First-principles data

With r²SCAN+U+rVV10, we obtain for MnNp2Cl8 (C2/m) a hole density of states mass of 13 m_e, an effective density of valence states at 300 K of 1.1e+21 per cm³ and a distance to the next valence band of its spin of 0.00 eV. With r²SCAN+rVV10, we obtain for tin(II) metaphosphate (Pbca) a hole density of states mass of 4.9 m_e, an effective density of valence states at 300 K of 2.7e+20 per cm³ and a distance to the next valence band of 0.00 eV. Calculations on C15H10CdO6 (P2/c) with r²SCAN+rVV10 yield a hole density of states mass of 2.8 m_e, an effective density of valence states at 300 K of 1.2e+20 per cm³ and a distance to the next valence band of 0.07 eV. Calculations on PbReO4F (C2/m) with r²SCAN+rVV10 yield a hole density of states mass of 2.7 m_e, an effective density of valence states at 300 K of 1.1e+20 per cm³ and a distance to the next valence band of 0.55 eV. Calculations on InSbTe3 (Pnma) with r²SCAN+rVV10 yield a hole density of states mass of 1.1 m_e, an effective density of valence states at 300 K of 2.7e+19 per cm³ and a distance to the next valence band of 0.06 eV. With r²SCAN+rVV10, we obtain for KN2SO2F5 (P21/m) a hole density of states mass of 17 m_e, an effective density of valence states at 300 K of 1.8e+21 per cm³ and a distance to the next valence band of 0.00 eV. Calculations on GaCl (C2/m) with r²SCAN+rVV10 yield a hole density of states mass of 1.2 m_e, an effective density of valence states at 300 K of 3.4e+19 per cm³ and a distance to the next valence band of 2.75 eV. With r²SCAN+rVV10, we obtain for Sc2O2BrCl (Pmm2) a hole density of states mass of 3.9 m_e, an effective density of valence states at 300 K of 1.9e+20 per cm³ and a distance to the next valence band of 0.70 eV. With r²SCAN+U+rVV10, we obtain for Mn2TiO6 (C2/m) a hole density of states mass of 10 m_e, an effective density of valence states at 300 K of 7.9e+20 per cm³ and a distance to the next valence band of its spin of 0.01 eV.